Simulation summary

K2Zn5As4 in Cmcm by r2SCAN shifted to the HSE06 gap -> refractive index at long wavelengths 3.34, electronic permittivity 11.2, refractive index at 589 nm 4.21, birefringence at long wavelengths 0.096, birefringence at 589 nm 0.216, onset of direct absorption at 1 per μm 1.51 eV
Li3Fe2TiO6 in P-1 by r2SCAN+U shifted to the HSE06 gap -> refractive index at long wavelengths 2.32, electronic permittivity 5.40, refractive index at 589 nm 1.34, birefringence at long wavelengths 0.702, birefringence at 589 nm 2.282, onset of direct absorption at 1 per μm 1.75 eV
C2H8CdCl3N in P21/c by r2SCAN+rVV10 shifted to the HSE06 gap -> refractive index at long wavelengths 1.69, electronic permittivity 2.85, refractive index at 589 nm 1.71, birefringence at long wavelengths 0.036, birefringence at 589 nm 0.038, Abbe number 44
RbGdFeO3 in P21/m by r2SCAN+U shifted to the HSE06 gap -> refractive index at long wavelengths 1.90, electronic permittivity 3.62, refractive index at 589 nm 1.97, birefringence at long wavelengths 0.178, birefringence at 589 nm 0.232, onset of direct absorption at 1 per μm 2.66 eV
cadmium osmate in Fd-3m by r2SCAN shifted to the HSE06 gap -> refractive index at long wavelengths 3.07, electronic permittivity 9.45, refractive index at 589 nm 4.29, onset of direct absorption at 1 per μm 1.88 eV, calculated onset above band gap 0.30 eV, onset of direct absorption at 10 per μm 1.98 eV
Sr2FeAuO6 in C2/m by r2SCAN+U shifted to the HSE06 gap -> refractive index at long wavelengths 2.76, electronic permittivity 7.60, refractive index at 589 nm 3.28, birefringence at long wavelengths 0.048, birefringence at 589 nm 0.095, onset of direct absorption at 1 per μm 2.31 eV
Ba2H2Se in P-3m1 by r2SCAN+rVV10 shifted to the HSE06 gap -> refractive index at long wavelengths 2.00, electronic permittivity 4.02, refractive index at 589 nm 2.09, birefringence at long wavelengths 0.027, birefringence at 589 nm 0.035, Abbe number 14
MnSeS in R3m by r2SCAN+rVV10 shifted to the HSE06 gap -> refractive index at long wavelengths 4.09, electronic permittivity 16.7, refractive index at 589 nm 4.01, birefringence at long wavelengths 1.195, birefringence at 589 nm 0.946, onset of direct absorption at 1 per μm 0.89 eV
Mn3Fe3(PO4)4 in P21 by r2SCAN+U shifted to the HSE06 gap -> refractive index at long wavelengths 1.73, electronic permittivity 3.00, refractive index at 589 nm 1.75, birefringence at long wavelengths 0.010, birefringence at 589 nm 0.010, Abbe number 49
double perovskite Sr2NdTaO6 by r2SCAN shifted to the HSE06 gap -> refractive index at long wavelengths 1.97, electronic permittivity 3.87, refractive index at 589 nm 2.00, birefringence at long wavelengths 0.013, birefringence at 589 nm 0.014, Abbe number 37
RbSc(CO3)2 in C2/c by r2SCAN shifted to the HSE06 gap -> refractive index at long wavelengths 1.65, electronic permittivity 2.72, refractive index at 589 nm 1.67, birefringence at long wavelengths 0.135, birefringence at 589 nm 0.142, Abbe number 50
BiSbCl in C2/m by r2SCAN+rVV10 shifted to the HSE06 gap -> refractive index at long wavelengths 3.72, electronic permittivity 13.9, refractive index at 589 nm 3.77, birefringence at long wavelengths 0.739, birefringence at 589 nm 0.522, onset of direct absorption at 1 per μm 1.09 eV